Task: estimate the PBEsol result for nickel pyrovanadate (Ni2V2O7) (C2/c, No. 15) (remark: not the ground state).
Answer: cell volume V 562.8 Å³ and number of formula units Z 4

Task: estimate the SG4 result for MoIr3Al2 (P4/mmm, No. 123).
Answer: conventional cell volume 82.46 Å³ and number of formula units Z 1